CdSe (space group P4₂/mnm, No. 136) by revTPSS -> photon energy at which the absorption coefficient reaches 10 μm⁻¹ 2.605 eV, refractive index n (λ = 193 nm) 2.079, k (193 nm) 1.757 [experiment: CdSe (P63mc): refractive index 2.65 (at 589 nm)]
K2Na2MgZn3P4 (space group Fmm2), +3% uniaxial strain along [100], other dimensions held by PBEsol -> E_strained − E_unstrained 5.085 meV atom⁻¹, axial stress under uniaxial loading (tensile positive) 2.457 GPa
AgSeO₄ (space group C2/c, No. 15), at 300 K by r2SCAN -> 100 × F_cubic/F_harmonic at classical thermal displacements 17, four-phonon share of heat-carrying phonon scattering in per cent 25, percent of lattice heat conduction due to interband phonon tunneling 9
KGe (space group I4₁/acd, No. 142) by HSE06 -> computed bandgap 1.48 eV
Li7TaO6 (space group R3), Ti on Ta's site by r2SCAN with HSE06 band edges -> transition level ε(0/−) measured from the VBM 1.82 eV, transition level ε(0/−) measured down from the CBM 4.28 eV, transition level ε(−/2−) measured from the VBM 5.88 eV, transition level ε(−/2−) measured down from the CBM 0.22 eV
Ti₇Zn₂In₃ (space group Fmmm, No. 69) by r2SCAN -> avg. Bader vol. (Ti) 14.2 Å3, avg. Bader vol. (Zn) 20.1 Å3, avg. Bader vol. (In) 24.6 Å3
ZnAlPSe (space group R3m, No. 160), free carriers (electrons) by HSE06 with spin–orbit coupling -> (PF/τ)_max (600 K, abs(S) ≥ 100 μV/K) 26 ×10¹⁰ W/(m K² s)
BaHo₂PdO₅ (space group P4/mbm, No. 127) by r2SCAN -> ab-plane hole mass 3.3 m_e, mh* (∥ c) 2.4 m_e
orthorhombic Ba₂ZnSb₂(110) deposited on rhombohedral InSe(0001) by r2SCAN+rVV10 -> work of separation W_sep 0.341 J/m2, d_min (film–substrate) 3.30 Å, interface dipole -1.56 eV
Na2ReCl6 (space group R-3) by r2SCAN+rVV10 -> modulus of rigidity (G) 9.5 GPa, Young's modulus E 23.8 GPa, Poisson's ratio (μ) 0.25, ρ_calc 3.42 g cm⁻³, bulk modulus −V(∂P/∂V) 14.9 GPa, AU 0.87
BaNdGaO₄ (space group P2₁2₁2₁, No. 19), Nd_Ga, in the growth that favours it most by r2SCAN with HSE06 band edges -> E_form at the VBM (q = +2) 0.55 eV, E_form at the VBM (q = +1) 0.83 eV, E_form at the VBM (q = 0) 1.75 eV, E_form at the VBM (q = -1) 6.55 eV, E_form at the VBM (q = -2) 10.56 eV
AgCuPtO4 (space group C2/m) by r2SCAN -> logarithmic derivative of the magnetic moment with respect to volume 0.07, bulk modulus −V(∂P/∂V) 141 GPa
NbW₃Ru₂C₃ (space group P3m1, No. 156) by PET-MAD-S 1.6 (machine-learned potential) -> ΔHf 0.08 eV per atom
Ba6Au3IBr2 (space group C2/m) by r2SCAN+rVV10 -> Ba-5d N(EF) per eV per Ba atom 0.31, Au-5d N(EF) per eV per Au atom 0.008, I-5p N(EF) per eV per I atom 0.020, Br-4p N(EF) per eV per Br atom 0.013
GaPOS3 (space group P1) by r2SCAN -> highest polar LO phonon frequency 1039 1/cm
Sr2Pd5Sn3 (space group Ibam) by r2SCAN -> product of resistivity and electron mean free path along the least favourable axis 33.4 ×10⁻¹⁶ Ω m²
ScNbO₄ (space group P-4m2, No. 115) by r2SCAN -> mean atomic volume 10.6 Å3/atom
Sr2MnReO6 (space group P21/c), (10-1) surface, ending in O over O and O by r2SCAN -> μ_loc (topmost Mn atoms) 3.70 Bohr magnetons, μ_loc (topmost Re atoms) 0.24 Bohr magnetons
La4InS3 (space group Pm-3m) by r2SCAN -> bulk modulus 68 GPa
CsRbSb2Se4 (space group C2), 121Sb Mössbauer spectrum by r2SCAN+rVV10 -> ⟨δ⟩ relative to InSb -4.05 mm/s
Ti₂Pt₂AlSb (space group I-42d, No. 122) by r2SCAN -> Fröhlich coupling constant α for holes 0.473, polaron binding energy Ep (holes) 15 meV, effective longitudinal optical phonon frequency 31 meV
Ce₄AmN₅ (space group I4/mmm, No. 139) by r2SCAN -> wavelength of the reflectance dip 690 nm, reflectivity at the dip wavelength 23 %
Sr2TmMoO6 (space group C2/m) by r2SCAN+U (remark: 4f levels left out) -> E_above_hull 0.0 meV atom⁻¹, ρ_calc 6.51 g cm⁻³, net moment of the non-4f electrons 0.00 μB per formula unit
Na₂CrHf₂S₆ (space group C2/m, No. 12) by r2SCAN -> shortest Cr–S bond length 2.46 Å, shortest Hf–S bond length 2.52 Å, shortest Na–S bond length 2.85 Å